Compound  Space group  System  Method  Result
NiTi  P21/m  -2% uniaxial strain along [100]  r²SCAN  lowest optical phonon at the zone centre (negative if imaginary) 156.2 cm⁻¹
C2BrNO  No. 2  P = 1.5 GPa  rVV10  lowest optical phonon at the zone centre (negative if imaginary) 46.02 cm⁻¹
Sr3AsSb  No. 59  -  SevenNet-0 (machine-learned potential)  lowest optical phonon at the zone centre (negative if imaginary) 30.04 cm⁻¹
ScGa2N3  Imm2  on the lattice of ScIn2N3  GGA-PBEsol  lowest optical phonon at the zone centre (negative if imaginary) 137.8 cm⁻¹; mean electronic relative permittivity 7.327; long-wavelength refractive index (mean over directions) 2.707